Computed values

At the r²SCAN+rVV10 level, P63/mmc Pt2B(10-10) on P4/nmm NdSF(001) shows a d_min (film–substrate) of 1.93 angstrom and a potential step due to the interface dipole of 0.64 eV.
At the r²SCAN+rVV10 level, P42/mnm MoO2(100) on Fddd RuAl2(101) shows a d_min (film–substrate) of 1.82 angstrom and a potential step due to the interface dipole of 1.64 eV.
At the r²SCAN+rVV10 level, an I4/mcm Cr5B3(112)/P63/mmc lithium arsenide (10-10) stack, coincidence cell 2 shows a d_min (film–substrate) of 2.17 angstrom and a potential step due to the interface dipole of 1.66 eV.
At the r²SCAN+rVV10 level, an I4/mmm hafnium dihydride (101)/Fm-3m argon(110) stack shows a d_min (film–substrate) of 3.26 angstrom and a potential step due to the interface dipole of 0.189 eV.
According to r²SCAN+rVV10, P3121 GeO2(10-11) on I4/mmm Li2CN2(101) has a d_min (film–substrate) of 1.79 angstrom.
At the r²SCAN+rVV10 level, I41md NbAs(001) on Im-3m Fe(110) shows a d_min (film–substrate) of 2.56 angstrom.
According to r²SCAN+rVV10, a R-3c titanium(III) oxide (0001)/P63mc cadmium selenide (0001)A stack has a d_min (film–substrate) of 2.64 angstrom and a potential step due to the interface dipole of -0.145 eV.
At the r²SCAN+rVV10 level, P63/mmc C(0001) on Pmc21 AlGaN2(010) [wurtzite (10-10)] shows a d_min (film–substrate) of 3.12 angstrom and a potential step due to the interface dipole of -0.59 eV.